Within r²SCAN, Fe1 Ru2 Si1 [No. 123] is found to have an energy above hull of 36 meV/atom, a cohesive energy of 5.90 eV/atom, a states at Fermi level of 0.44 per eV per atom, an unenhanced Sommerfeld coefficient of 4.12 mJ/(mol K²) and a density of 9.42 g/cm³.

O5 Ru1 W1 [No. 51] was studied in PBEsol+DMFT, where its electronic heat capacity coefficient γ equals 6.363 mJ/(mol K²).

Within PBEsol+DMFT, Co3 Cu1 W2 [No. 166] (on the lattice of Nb2Co3Cu) is found to have an electronic heat capacity coefficient γ of 34.914 mJ/(mol K²).

Within r²SCAN, As1 C2 V4 [No. 62] is found to have an energy above hull of 42 meV/atom, a cohesive energy of 5.85 eV/atom, a states at Fermi level of 0.53 per eV per atom, an unenhanced Sommerfeld coefficient of 8.82 mJ/(mol K²) and a density of 6.44 g/cm³.

AgScS2 [C2/m] was studied in r²SCAN, where its vibrational entropy (50 K) equals 24.4 J/(mol K), its vibrational entropy (100 K) equals 53.6 J/(mol K), its vibrational entropy (200 K) equals 102.8 J/(mol K), its vibrational entropy (298 K) equals 137.6 J/(mol K), its vibrational entropy (600 K) equals 204.4 J/(mol K) and its vibrational entropy (1000 K) equals 254.8 J/(mol K).

The (100) facet of As2 Ca1 Co2 [No. 129] (6.1 Å film) was studied in PBEsol+DMFT, where its electronic heat capacity coefficient γ equals 16.540 mJ/(mol K²).

Within r²SCAN, PtCu2Au [Pmmm] is found to have an energy above hull of 0.0 meV/atom, a cohesive energy of 4.35 eV/atom, a states at Fermi level of 0.29 per eV per atom, an unenhanced Sommerfeld coefficient of 2.72 mJ/(mol K²), a density of 15.44 g/cm³ and a formation energy with spin-orbit coupling of -0.130 eV/atom.

Within r²SCAN, C1 Ca1 Co2 Ge1 [No. 63] is found to have an energy above hull of 96 meV/atom, a cohesive energy of 4.81 eV/atom, a states at Fermi level of 0.45 per eV per atom, an unenhanced Sommerfeld coefficient of 5.30 mJ/(mol K²) and a density of 5.95 g/cm³.

Within r²SCAN, Mn1 O8 Pd3 [No. 166] is found to have a vibrational entropy (50 K) of 10 J/(mol K), a vibrational entropy (100 K) of 35 J/(mol K), a vibrational entropy (200 K) of 103 J/(mol K), a vibrational entropy (298 K) of 175 J/(mol K), a vibrational entropy (600 K) of 347 J/(mol K) and a vibrational entropy (1000 K) of 491 J/(mol K).

Within r²SCAN, O4 Pd2 Rh1 [No. 12] is found to have an energy above hull of 109 meV/atom, a cohesive energy of 4.21 eV/atom, a states at Fermi level of 0.23 per eV per atom, an unenhanced Sommerfeld coefficient of 3.85 mJ/(mol K²) and a density of 8.10 g/cm³.

Ce2 Mn1 N3 [No. 71] was studied in r²SCAN, where its vibrational entropy (50 K) equals 7.2 J/(mol K), its vibrational entropy (100 K) equals 31.8 J/(mol K), its vibrational entropy (200 K) equals 87.6 J/(mol K), its vibrational entropy (298 K) equals 133.8 J/(mol K), its vibrational entropy (600 K) equals 227.4 J/(mol K) and its vibrational entropy (1000 K) equals 301.8 J/(mol K).

NiIn with Cu substituted for 6 of the 12 Ni atoms and Zn for 4 of the 12 In atoms was studied in r²SCAN, where its volume change on forming from the elements equals -1.09 %, its heat of formation equals -0.120 eV/atom and its energy above competing phases equals 0.048 eV/atom.

Within r²SCAN+rVV10, harmonic, at constant volume, Cu1 La2 S1 Sb1 Se4 [No. 62] is found to have a harmonic heat capacity at 298 K by r2SCAN of 216.0 J/(mol K).

Al2 Fe3 Ga1 [No. 123] (-3.6% biaxial strain in the (001) plane, other dimensions held) was studied in PBEsol+DMFT, where its electronic heat capacity coefficient γ equals 30.078 mJ/(mol K²).

Ir3 Zr7 [No. 186] was studied in r²SCAN, where its energy above hull equals 28 meV/atom, its cohesive energy equals 6.78 eV/atom, its states at Fermi level equals 0.85 per eV per atom, its unenhanced Sommerfeld coefficient equals 19.9 mJ/(mol K²), its density equals 9.52 g/cm³ and its formation energy with spin-orbit coupling equals -0.662 eV/atom.

Within r²SCAN, harmonic, at constant volume, Ag1 Al1 As2 K2 [No. 72] is found to have a harmonic heat capacity at 298 K by r2SCAN of 142.8 J/(mol K).

Within PBEsol+DMFT, C1 Ni1 V1 [No. 189] is found to have an electronic heat capacity coefficient γ of 12.573 mJ/(mol K²).

Within r²SCAN, Al1 Fe3 V2 [No. 65] is found to have an energy above hull of 86 meV/atom, a cohesive energy of 4.62 eV/atom, a states at Fermi level of 0.63 per eV per atom, an unenhanced Sommerfeld coefficient of 8.94 mJ/(mol K²) and a density of 6.85 g/cm³.

O1 P3 S4 Y8 [No. 166] was studied in r²SCAN, where its energy above hull equals 94 meV/atom, its cohesive energy equals 5.82 eV/atom, its states at Fermi level equals 0.33 per eV per atom, its unenhanced Sommerfeld coefficient equals 12.3 mJ/(mol K²) and its density equals 4.70 g/cm³.

amorphous Mo0.76Fe0.15N0.09 was studied in r²SCAN (remark: a learned potential made the glass; some cells are partly ordered), where its vibrational entropy at 300 K equals 3.75 k_B per atom and its zero-point energy equals 36.4 meV/atom.

ZrNi6Al [P4/mmm] was studied in r²SCAN, where its energy above hull equals 10 meV/atom, its cohesive energy equals 5.07 eV/atom, its states at Fermi level equals 0.51 per eV per atom, its unenhanced Sommerfeld coefficient equals 9.68 mJ/(mol K²) and its density equals 8.23 g/cm³.

Within r²SCAN, Cu3Sb with Ag on 5 of 18 Cu sites and Ga on 3 of 6 Sb sites is found to have a volume change on forming from the elements of -8.18 %, a heat of formation of 0.0480 eV/atom and an energy above competing phases of 0.10 eV/atom.

Au2 Pd1 Zn7 [No. 156] was studied in r²SCAN, where its energy above hull equals 106 meV/atom, its cohesive energy equals 2.29 eV/atom, its states at Fermi level equals 0.28 per eV per atom, its unenhanced Sommerfeld coefficient equals 6.6 mJ/(mol K²), its density equals 9.90 g/cm³ and its formation energy with spin-orbit coupling equals -0.170 eV/atom.

Within r²SCAN, Ge1 S2 Sc6 Te3 [No. 12] is found to have an energy above hull of 30 meV/atom, a cohesive energy of 4.94 eV/atom, a states at Fermi level of 0.49 per eV per atom, an unenhanced Sommerfeld coefficient of 13.8 mJ/(mol K²), a density of 4.97 g/cm³ and a formation energy with spin-orbit coupling of -1.540 eV/atom.

N1 Sc1 Sn1 Ti1 [No. 164] was studied in PBEsol+DMFT, where its electronic heat capacity coefficient γ equals 5.072 mJ/(mol K²).

Al2 Ru1 [No. 123] was studied in PBEsol+DMFT, where its electronic heat capacity coefficient γ equals 2.694 mJ/(mol K²).

Within PBEsol+DMFT, Cu2 S3 Te1 V1 [No. 8] (+0.75% biaxial strain in the (001) plane) is found to have an electronic heat capacity coefficient γ of 11.403 mJ/(mol K²).

Cu1 O8 Pu2 Tl1 [No. 65] was studied in r²SCAN, where its energy above hull equals 101 meV/atom, its cohesive energy equals 4.92 eV/atom, its states at Fermi level equals 0.09 per eV per atom, its unenhanced Sommerfeld coefficient equals 2.5 mJ/(mol K²), its density equals 9.19 g/cm³ and its formation energy with spin-orbit coupling equals -2.044 eV/atom.

Co2B3 [P63/mmc] was studied in PBEsol+DMFT, where its electronic heat capacity coefficient γ equals 6.670 mJ/(mol K²).

La5Ru2Au2 [Cmce] was studied in r²SCAN, where its energy above hull equals 30 meV/atom, its cohesive energy equals 4.88 eV/atom, its states at Fermi level equals 0.52 per eV per atom, its unenhanced Sommerfeld coefficient equals 10.98 mJ/(mol K²), its density equals 8.89 g/cm³ and its formation energy with spin-orbit coupling equals -0.544 eV/atom.

Within r²SCAN, Ag1 Cu3 [No. 63] is found to have an energy above hull of 96 meV/atom, a cohesive energy of 3.54 eV/atom, a states at Fermi level of 0.30 per eV per atom, an unenhanced Sommerfeld coefficient of 2.80 mJ/(mol K²) and a density of 9.56 g/cm³.

Mo2IrZn [P4/mmm] (on the lattice of Fe2IrZn) was studied in PBEsol+DMFT, where its electronic heat capacity coefficient γ equals 7.492 mJ/(mol K²).